Computed values

TcCaO₄Br (C2/m) was studied in DFT-r2SCAN, where its cell volume equals 651.3 Å³ and its number of formula units Z equals 4. Within DFT-PBEsol, InAlAg₂O₄ (P2/m) is found to have a cell volume (8 atoms) of 101.7 Å³. Pb₂TeSe₄S₂ (C2) was studied in DFT (LDA), where its cell volume equals 434.2 Å³ and its number of formula units Z equals 2. HgGd₂ (I4/mmm) was studied in r2SCAN+rVV10, where its cell volume equals 168.1 Å³, its number of atoms in the cell equals 6 and its volume per atom equals 28.02 Å³. Within r2SCAN+rVV10, Si (elemental silicon) is found to have a cell volume (8 atoms) of 160.2 Å³. Within r2SCAN+SOC, KB₃S₅ (P1) is found to have a cell volume (Z = 1) of 187.8 Å³ and a volume per atom of 20.86 Å³. Cd₃TeSe₂ (Fdd2) was studied in r2SCAN+rVV10, where its cell volume equals 2915 Å³ and its number of formula units Z equals 16. Within DFT-r2SCAN, YF₃ (yttrium trifluoride) (Immm) is found to have a cell volume of 238.6 Å³ and a number of formula units Z of 4. YCa₂C₆ (Immm) was studied in DFT-r2SCAN, where its cell volume (Z = 2) equals 269.5 Å³ and its volume per atom equals 14.97 Å³. vacancy-ordered double perovskite cesium hexachlorostannate(IV) was studied in WC, where its cell volume equals 1049 Å³ and its number of atoms in the cell equals 36. cubic calcium tin oxide was studied in DFT-PBEsol, where its cell volume equals 67.44 Å³ and its number of atoms in the cell equals 5. PdLi₅ (P6̄2m) was studied in optB88-vdW, where its cell volume (Z = 1) equals 94.99 Å³. Within r2SCAN+rVV10, Co₂MnVTa₂ (C2/m) (remark: doubtful) is found to have a cell volume of 159.2 Å³ and a number of atoms in the cell of 12. Within WC, FeSi-type RuSi (P213) is found to have a cell volume of 104.0 Å³ and a number of formula units Z of 4. AlN (aluminium nitride) was studied in PW91, where its cell volume (Z = 2) equals 42.81 Å³. Within mBEEF, vacancy-ordered double perovskite Rb2HfCl6 (Fm-3m) is found to have a cell volume (Z = 4) of 1091 Å³ and a volume per atom of 30.31 Å³.